SrGeSe2 (space group C2/c, No. 15) by r2SCAN+rVV10 -> theoretical Eg^dir 1.61 eV
PtTe (space group R-3m, No. 166), (0001) biaxial strain, ε = +1.6% by rVV10 -> frequency of the lowest Γ-point optical mode (negative values denote imaginary frequencies) 77.41 cm⁻¹
La3Rh4Si4 (space group I-43m, No. 217) by DFT-r2SCAN -> reflectance (λ = 450 nm) 48 %, reflectance (λ = 550 nm) 43 %, reflectance (λ = 633 nm) 52 %, reflectance (λ = 650 nm) 53 %
Sr2Ag2BiP (space group P3m1, No. 156) by r2SCAN+rVV10 -> stiffness coefficient c11 114 GPa, stiffness coefficient c12 49.5 GPa, stiffness coefficient c13 22.0 GPa, stiffness coefficient c33 59.6 GPa, stiffness coefficient c44 27.4 GPa, stiffness coefficient c14 1.9 GPa
LiLuMg18Se16S4 (space group P4/m), (110) surface by r2SCAN+rVV10 -> E_surf 0.71 J/m2
ordered CdSe0.2S0.8 (space group R3m, No. 160) by r2SCAN and r2SCAN+rVV10 -> refractive index n⊥ for polarisation normal to c 2.391, nc 2.384
CN (space group Pnnm, No. 58), (010) face, film thickness 7.9 Å by DFT (LDA) (remark: doubtful) -> vacuum work function 4.58 eV
HfFe2Al10 (space group Cmcm, No. 63) by DFT-r2SCAN -> Fermi-level density of states g(EF) in the presence of SOC 0.23 per eV per atom, E_coh (SOC) 4.18 eV per atom